Computed values

r2SCAN meta-GGA predicts that TaVMo2 in P4/mmm has a resistivity–mean free path product along the worst axis of 6.79 ×10⁻¹⁶ Ω m².
r2SCAN meta-GGA predicts that the (100) surface of MgCu5 in C2/m (7.8 Å film) has an E_surf of 1.76 J m-2.